Calculations on tetragonal Mg-Fe-Rh-Al compound MgFeRh4Al2 (space group P4/mmm, no. 123) with HSE yield a net magnetisation of 4.69 μB per formula unit.
Calculations on YCo5 (space group P6/mmm) with GGA-PBEsol yield a net moment of 6.81 μB/formula unit.
With WC, we obtain for trigonal FeMoPSb (space group P3m1, no. 156) (remark: another spin order may be lower) a total spin moment of 1.09 μB/formula unit.
Calculations on tetragonal Pt-Zn-Ga compound PtZn2Ga (space group P4/mmm, no. 123) with r2SCAN+rVV10 yield a total spin moment of 0.00 μB per formula unit.
With r2SCAN+U, we obtain for cubic Ra2FeSbO6 (space group Fm-3m, no. 225) a magnetic moment per formula unit of 0.00 μB.
Calculations on triclinic Ba2Ni7F18 (barium nickel fluoride) (space group P-1, no. 2) with r2SCAN+U yield a magnetic moment of 2.00 μB/formula unit.
With r2SCAN+rVV10, we obtain for hexagonal CaEu2H6 (calcium europium hydride) (space group P-62m, no. 189) a net magnetic moment of 14.00 μB per formula unit.
Calculations on WMn4Al3 (space group P4/mmm) with r²SCAN yield a net moment of 0.00 μB/formula unit.
With r2SCAN+U+rVV10, we obtain for antipovite (Cu5O2(PO4)2) a net magnetic moment of 0.00 μB/formula unit.
Calculations on hexagonal Pt-Hg-Bi compound Pt2HgBi (space group P-6m2, no. 187) with r²SCAN yield a magnetic moment per formula unit of 0.00 μB.
With r2SCAN+rVV10, we obtain for Cs3P2 (space group C2/c) a magnetic moment of 1.0 μB per formula unit.
Calculations on half-Heusler TbNiSb (space group F-43m, no. 216) with GGA-PBEsol (remark: other calculations of this phase find no net moment) yield a net magnetisation of 6.00 μB per formula unit.
Calculations on tetragonal Fe-Ir compound Fe7Ir (space group P4/mmm, no. 123) with HSE yield a M_tot per f.u. of 21.63 Bohr magnetons.
With r²SCAN, we obtain for rhombohedral GaPuF6 (gallium plutonium fluoride) (space group R-3m, no. 166) a magnetic moment of 5.00 μB/formula unit.
Calculations on orthorhombic K3W3O10 (potassium tungsten oxide) (space group Cmcm, no. 63) with r²SCAN yield a net moment per formula unit of 0.00 μB.
With r²SCAN, we obtain for tetragonal LiNiCrF6 (lithium nickel chromium fluoride) (space group P42nm, no. 102) a magnetic moment of 1.00 μB per formula unit.
Calculations on AgIn5 (space group P4/mmm) with r²SCAN yield a total spin moment of 0.00 μB per formula unit.
Calculations on tetragonal Ra2UTiO6 (radium uranium titanium oxide) (space group I4/mmm, no. 139) with r2SCAN+U yield a magnetic moment of 0.00 μB per formula unit.
Calculations on RhSnF7 (space group C2221) with r²SCAN yield a net moment of 0.00 μB/formula unit.
Calculations on cubic CoNiSi (cobalt nickel silicide) (space group F-43m, no. 216) with WC (remark: another spin order may be lower) yield a net magnetisation of 1.20 μB per formula unit.
With HSE, we obtain for Cu2ZrSe3 (space group C2/m) a magnetic moment of 0.00 μB/formula unit.
Calculations on orthorhombic Ga-Al compound GaAl (space group Cmcm, no. 63) with r²SCAN yield a magnetic moment of 0.00 μB per formula unit.
With r²SCAN, we obtain for monoclinic Fe2SnSb2 (iron tin antimonide) (space group C2/c, no. 15) a total magnetic moment per formula unit of 0.00 μB.
Calculations on hexagonal TiGe (titanium germanide) (space group P-6m2, no. 187) with HSE (remark: another spin order may be lower) yield a total spin moment per formula unit of 1.02 μB.